compound	symmetry	case	theory	remark	result
Al₂BiLiO₆	R3	-	PBEsol	doubtful	total (electronic + ionic) dielectric constant 13.2
Cs₃GaP₂	P2₁/c	-	r2SCAN+rVV10	-	E above hull 0.0 meV atom⁻¹; cohesion energy 2.68 eV atom⁻¹; ρ 3.97 g/cm3
AlCo₃Mn₂	P-3m1	-	r2SCAN	-	average energy of a set of vacancies 1.64 eV
Al₃As₆Ga₂In	P3m1	+4.5% biaxial strain in the (0001) plane	r2SCAN	-	strain energy per atom 44.65 meV atom⁻¹; average in-plane stress (tensile positive) 6.183 GPa
Al₂FeLaMg	P4/mmm	-	r2SCAN	-	mean La Bader volume 26.1 Å^3; mean Mg Bader volume 8.1 Å^3; mean Fe Bader volume 37.0 Å^3; mean Al Bader volume 16.8 Å^3
Mo₂RhTi₈	C2/m	-	r2SCAN	-	average volume per atom 16.2 Å³ per atom
Mg₃Pr₄Rh₂	P2/m	-	r2SCAN	-	ΔE_H* (r2SCAN) -0.75 eV
hexagonal ZnS(0001)B [4H polytype]/cubic C(111) junction, coincidence cell 2	-	-	r2SCAN+rVV10	-	shortest film–substrate distance 1.84 Å
pyromorphite (lead chlorophosphate)	-	-	HSE06	-	calculated min. direct gap 4.82 eV; calculated E_gap with SO coupling 4.17 eV; calculated SOC-corrected minimum direct gap 4.40 eV
AuCa₂	Cmce	-	r2SCAN	-	distance from Ca to its farthest first-shell neighbor 2.957 Å
Ga₄IrRhY₂	Amm2	-	r2SCAN	-	energy width ΔE of the hyperbolic window 0.00 eV; average interband contribution to Im(ε) in the 800–2500 nm range 27
C₃Zr₄	I4₁32	-	r2SCAN	-	total magnetic moment per atom 0.00 μB/atom
InRu₃Sc₂	Cmmm	-	r2SCAN+SOC	-	ΔH_f -0.43 eV atom⁻¹
Br₅Ca₄Sb	C2/m	+3% uniaxial strain along [010]	PBEsol	-	calculated lowest direct band-gap energy E_dir 1.479 eV
CdS₃Zn₂(100) surface	Imm2	3.9 Å film	HISS	-	surface ionization potential 7.10 eV
HfF4	C2/c	-	r2SCAN	-	Hf-projected mean phonon frequency 182 cm⁻¹; F-projected mean phonon frequency 327 cm⁻¹